When SnSi₂O₆ (space group C222) is calculated with rigid-ion Morse (force field), the unit cell volume is 302.6 Å³, the number of atoms in the cell is 18 and the volume per atom is 16.81 Å³. When BaCaZn (space group P4/nmm) is calculated with r²SCAN, the unit cell volume is 217.7 Å³ and the number of formula units Z is 2. We ran AM05 on orthorhombic NiSi (space group Pnma) and found that its unit cell volume (8 atoms) is 93.92 Å³. When TlGe₂IBr₄ (space group I4/mcm) is calculated with r2SCAN+rVV10, the unit cell volume is 1013 Å³ and the number of atoms in the cell is 32. We ran optPBE-vdW on Ta₃V₂Pd (space group Cmmm) and found that its unit cell volume (12 atoms) is 194.4 Å³. We ran DFT-LDA on Ga₅In₂As₄Sb₃ (space group R3m) and found that its unit cell volume (hexagonal axes, Z = 3) is 1099 Å³ and its volume per atom is 26.17 Å³. We ran GGA-PBEsol on Cs4Ba3SrAs2Sb2 (space group Fmm2) and found that its unit cell volume is 2206 Å³, its number of atoms in the cell is 48 and its volume per atom is 45.96 Å³. When ordered Al₀.₂₅Ga₀.₇₅P₀.₂₅As₀.₅Sb₀.₂₅ (space group P1) is calculated with r²SCAN, the unit cell volume (8 atoms) is 188.5 Å³. When Y₂Zr₃Ni₄ (space group P2₁/c) is calculated with r²SCAN, the unit cell volume is 342.0 Å³ and the number of atoms in the cell is 18. We ran r2SCAN+rVV10 on Rb₃BiPu₃Se₈ (space group C2/m) and found that its unit cell volume is 996.3 Å³ and its number of formula units Z is 2. When Cd₂Sn₂Sb₃P (space group C2) is calculated with r2SCAN+rVV10, the unit cell volume is 509.3 Å³ and the number of formula units Z is 2. We ran rev-vdW-DF2 on ordered Zr₀.₅Ti₀.₅Te₂ (space group P2/m) and found that its unit cell volume (6 atoms) is 168.8 Å³ and its volume per atom is 28.14 Å³. When NiRu₃P₈ (space group P2/m) is calculated with r²SCAN, the unit cell volume is 172.4 Å³ and the number of formula units Z is 1. When Ba₂ZnF₆ (space group I4/mmm) is calculated with r²SCAN, the unit cell volume (Z = 2) is 271.3 Å³. When Ti3Zn7 (space group C2/m) is calculated with r²SCAN, the unit cell volume is 294.0 Å³, the number of atoms in the cell is 20 and the volume per atom is 14.70 Å³. We ran MACE-MPA-0+D3(BJ) (machine-learned potential) on InGaS₂ (space group R3m) and found that its unit cell volume (hexagonal axes) is 291.3 Å³ and its number of formula units Z is 3.